| compound | symmetry | system | method | solution energy of Ti [eV] | Ti solution enthalpy at saturation [eV] | relaxation volume of the Ti solute [Å^3] |
|---|---|---|---|---|---|---|
| V-Fe-Ga compound V9Fe3Ga4 | Pm, #6 | dilute Ti solute | r2SCAN meta-GGA | -0.39 | 0.36 | 3.2 |